Simulation summary

We ran r²SCAN+U on Cu2FeF6 (space group No. 18) and found that its unit cell volume (18 atoms) is 209.9 Å³ and its volume per atom is 11.66 Å³. We ran HSEsol on tetragonal BiOBr (space group P4/nmm) and found that its unit-cell volume is 125.6 Å³, its number of formula units Z is 2 and its volume per atom is 20.93 Å³. We ran r2SCAN on Tl2HgSnS4 (space group No. 121) and found that its cell volume V (16 atoms) is 422.1 Å³. We ran r²SCANh on L12 YPd3 and found that its volume of the conventional unit cell (4 atoms) is 68.32 Å³. We ran r2SCAN on sodium metaaluminate (space group No. 227) and found that its cell volume V is 499.7 Å³ and its number of atoms in the cell is 32. We ran r2SCAN on TiRu2Al (space group P4/mmm) and found that its volume of the unit cell is 55.40 Å³, its number of atoms in the cell is 4 and its volume per atom is 13.85 Å³. When IrVO4 (space group No. 30) is calculated with r²SCAN+rVV10, the conventional cell volume is 120.6 Å³ and the number of formula units Z is 2. When CdZn2HgSe2Te2 (space group No. 35) is calculated with Stillinger-Weber (force field), the unit cell volume is 448.2 Å³ and the number of formula units Z is 2. We ran r²SCAN+U on YMnW2O8 (space group No. 3) and found that its unit cell volume is 286.8 Å³ and its number of formula units Z is 2. We ran PBE+U on MnPO4 (space group Pnma) and found that its volume of the conventional unit cell is 276.2 Å³, its number of formula units Z is 4 and its volume per atom is 11.51 Å³. We ran optB88-vdW on MgFBr (space group P63/mmc) and found that its volume of the unit cell (6 atoms) is 144.5 Å³. We ran LDA on MoAlB4 (space group No. 191) and found that its unit-cell volume is 50.00 Å³, its number of atoms in the cell is 6 and its volume per atom is 8.333 Å³. When LuZr2NbO8 (space group No. 82) is calculated with SevenNet-0+D3(BJ) (machine-learned potential), the conventional cell volume is 277.7 Å³ and the number of atoms in the cell is 24. We ran PBE on PbSiGe2 (space group No. 156) and found that its unit cell volume (12 atoms) is 327.0 Å³. We ran r2SCAN on tellurium disulfide (space group No. 92) and found that its unit cell volume is 334.2 Å³ and its number of formula units Z is 4. When AgTeO3 (space group No. 11) is calculated with r²SCAN+rVV10, the conventional cell volume is 271.0 Å³ and the number of atoms in the cell is 20.